Simulation summary

BaYAgSeS₂ (space group Cmcm, orthorhombic) by r2SCAN+rVV10 -> E_above_hull 40 meV atom⁻¹, E_coh per atom 4.96 eV atom⁻¹, ρ 5.24 g cm⁻³
SrPdAuGe₂ (space group F222, orthorhombic) by hybrid DFT (HSE06) -> V/N 20.6 Å^3/atom
L10 MnGa, isolated Ru solute atom by DFT (r2SCAN) (remark: it replaces Mn; with a chemical potential of -0.4 eV for the replaced atom) -> impurity solution energy relative to its pure element -0.44 eV
C₃₂H₂₈N₄NiO₈ (space group P-1, triclinic) by r2SCAN+rVV10 -> shortest H–O distance 0.98 Å, shortest N–H distance 1.03 Å, shortest H–C distance 1.08 Å, shortest C–O distance 1.24 Å, shortest N–C distance 1.34 Å, nearest-neighbour spacing d(C–C) 1.37 Å
CaSiP₂ (space group P4₁2₁2, tetragonal), (102)-oriented surface, top layer P, then 3 Ca (out of Ca₃Si), CaSi (out of Ca₃Si) and P, from the bulk band edges by hybrid DFT (HSE06) -> surface IP 4.99 eV
Ba3SrTa2O9 (space group P63/mmc), holes by r2SCAN + spin-orbit coupling -> thermopower at 600 K for a doping level of 1e+18 cm⁻³ 728 uV/K, thermopower at 600 K for a doping level of 1e+19 cm⁻³ 529 uV/K, thermopower at 600 K for a doping level of 1e+20 cm⁻³ 332 uV/K, thermopower at 600 K for a doping level of 1e+21 cm⁻³ 149 uV/K
rhombohedral LaAlO₃, Zr_{La} by hybrid DFT (HSE06) -> emission bandwidth at 300 K for hole capture by a center of charge 0 0.70 eV
Ca2Fe2As2N (space group C2/m) by DFT (r2SCAN) -> maximum spin moment within an atomic sphere 2.68 Bohr magnetons
SrIrAl₆ (space group P4/mmm, tetragonal) by DFT (r2SCAN) -> ρλ along the worst axis 24.7 ×10⁻¹⁶ Ω m²
R3m Sb2TeSe2(0001) on R-3m NaErS2(0001) by r2SCAN+rVV10 with HSE06 band edges (remark: 4f levels left out) -> electron barrier from NaErS₂ into Sb₂TeSe₂ -3.04 eV
amorphous HfO₂ covered by largely disordered Lu₃Ca by DFT (r2SCAN) (remark: a learned potential made the glass; this method failed its lab check) -> effective workfunction Φ_eff 3.354 eV
CuCrS₂ (space group R3m, rhombohedral) by DFT (r2SCAN) -> average on-site force constant of Cu 68 N/m, average on-site force constant of Cr 178 N/m, average on-site force constant of S 153 N/m
PtVS₄ (space group P1, triclinic) by r2SCAN+rVV10 -> net magnetic moment μ 0.00 μB/atom
YAgAl₄Ge₂ (space group R-3m, rhombohedral) by DFT (r2SCAN) -> V/N 19.9 Å^3/atom
chalcopyrite-type ZnSiP₂ by DFT (r2SCAN) -> hole Fröhlich polaron binding energy 9 meV, electron Fröhlich polaron binding energy 9 meV
C15 LaRh₂ (space group Fd-3m, cubic), Rh 3d5/2 XPS peak by hybrid DFT (HSE06) -> BE relative to EF 304.69 eV
NaLi₂CuS₂ (space group Ibam, orthorhombic) by DFT (r2SCAN) -> magnitude of CQ(Li) 0.108 MHz, highest NQR transition frequency for Li 0.054 MHz, Vzz at the Cu nucleus -9.89 ×10²¹ V/m², Cu-site field-gradient asymmetry parameter 0.18, magnitude of CQ(Cu) 52.6 MHz, highest NQR transition frequency for Cu 26.4 MHz
CaYB2S6 (space group R-3), at 0.5 GPa by DFT (r2SCAN) -> density of states N(E) averaged over approximately EF ± 0.2 eV 0.701 states/eV per atom
Ti₄VMo₃C₄ (space group R3m, rhombohedral) by PET-MAD-S 1.6 (machine-learned potential) -> softest optical mode frequency at q = 0 (negative if unstable) 171.5 cm-1
Al₄SnS₇ (space group Pc, monoclinic) by r2SCAN + spin-orbit coupling -> r²SCAN energy gap with spin-orbit interaction 3.18 eV
Ca7Cu17O24 (space group Pm) by r2SCAN shifted to the HSE06 gap -> calculated absorption threshold measured from the band-gap energy 0.04 eV, energy at which direct absorption first reaches 10 per micrometre 3.33 eV, absorption coefficient at 589 nm from direct transitions 0.00 per μm, theoretical maximum power conversion efficiency of a 0.5 μm thick solar cell from direct absorption 3.3 %
Sr₂Pt₄ZnAl₃ (space group P-4m2, tetragonal) by DFT (r2SCAN) -> ΔHf -1.00 eV atom⁻¹
K₅H₄F (space group R-3m, rhombohedral), strained +1.2% in shear between [0001] and [11-20] by DFT (r2SCAN) -> softest optical mode frequency at q = 0 (negative if unstable) 50.77 cm-1
Ta₉VO₂₅ (space group I-4, tetragonal) by DFT (r2SCAN) -> V/N 13.5 Å^3/atom
ilmenite-type MnGeO₃, ion: Cu, by: interstitial, directions: 1 by r2SCAN+U (on a learned potential's structures, which DFT didn't relax again where its forces were small, with any size correction from that potential's own relaxations) -> lowest energy barrier for long-range migration of interstitial Cu 1.30 eV
Pt(100) [Fm-3m]/SrBr₂(001) [P4/n] junction by r2SCAN+rVV10 -> shortest film–substrate distance 2.44 Å, interface dipole potential 0.98 eV
omeiite (OsAs₂) by DFT (r2SCAN) -> n(Os 5d) per atom summed over filled states 7.1, DOS-weighted average of E − E_VBM over occupied Os 5d states -2.51 eV, n(As 4s) per atom summed over filled states 1.6, DOS-weighted average of E − E_VBM over occupied As 4s states -11.08 eV, n(As 4p) per atom summed over filled states 3.3, DOS-weighted average of E − E_VBM over occupied As 4p states -3.66 eV
Sr₂Rh₃IrSb₄ (space group P-4m2, tetragonal), (101)-oriented surface, top layer a half layer of Sr, then IrSb by DFT (r2SCAN) -> workfunction 3.13 eV
BaSr₂Sb₂ (space group P-3m1, trigonal), n-type carriers by r2SCAN + spin-orbit coupling -> maximum PF/τ at 300 K 10 ×10¹⁰ W/(m K² s), maximum PF/τ at 600 K 27 ×10¹⁰ W/(m K² s), maximum PF/τ at 900 K 41 ×10¹⁰ W/(m K² s)
Ti₂Co₄GaAl (space group P4/mmm, tetragonal), P4/mmm configuration, 100% heteroatomic pairs by DFT-PBEsol -> density of states N(E) averaged over approximately EF ± 0.4 eV 0.582 states/eV per atom, electron spin polarization in an energy window around EF 37.80 %, largest on-site spin moment 0.560 Bohr magnetons
CoNi6Zn3 (space group P21/m) by DFT (r2SCAN) -> Fermi-level DOS projected onto Co 3d orbitals (per eV per Co atom) 1.00, Fermi-level DOS projected onto Ni 3d orbitals (per eV per Ni atom) 0.76, Fermi-level DOS projected onto Zn 3d orbitals (per eV per Zn atom) 0.014
Y₅ScN₆ (space group C2/m, monoclinic), Hᵢ, at the chemical potential limit most favorable to the defect by r2SCAN with HSE06 band edges -> E_form (EF at midgap) 0.44 eV